Computed values

r2SCAN with spin–orbit coupling predicts that Fe3Pt (R-3m, no. 166) has an orbital moments (spins along c, Pt) of 0.105 μB.